C15 ZrFe2 [Fd-3m] was studied in RPBE, where its magnetic moment per formula unit equals 3.20 μB.

Within r2SCAN+rVV10, Ni2Se [Cmcm] (remark: the magnetic order is undecided) is found to have a magnetic moment of 0.00 μB per formula unit.

SrVF6 [R-3m] was studied in DFT (PBEsol) (remark: another spin order may be lower), where its total spin moment per formula unit equals 1.00 μB.

Within DFT (PBEsol), ScPdGa [Pnma] is found to have a magnetic moment of 0.00 μB/formula unit.

KY4Ge5 [Cmcm] was studied in DFT (r2SCAN), where its total magnetization equals 0.00 μB per formula unit.

Ni5Si4 [P2_1/m] was studied in DFT (r2SCAN), where its net moment per formula unit equals 0.00 μB.

MnPd2Li [Fm-3m] was studied in DFT (LDA), where its magnetic moment per formula unit equals 4.33 μB.

Within DD-r2SCANH, VH4O2ICl [Cm] (remark: not the ground state) is found to have a total magnetic moment of 3.00 μB per formula unit.

α-Fe2O3 was studied in hybrid DFT (HSE06) (remark: other calculations of this phase find no net moment), where its net magnetic moment equals 10.0 μB/formula unit.

Within DFT (PBEsol), TiSi2 [Fm-3m] is found to have a magnetic moment of 0.19 μB per formula unit.

Within DFT (r2SCAN), Ti5FeSb6 [P-3m1] is found to have a net magnetic moment of 0.00 μB per formula unit.

Within DFT (r2SCAN), CrFeCo4Al2 [R-3m] is found to have a total spin moment of 8.06 μB per formula unit.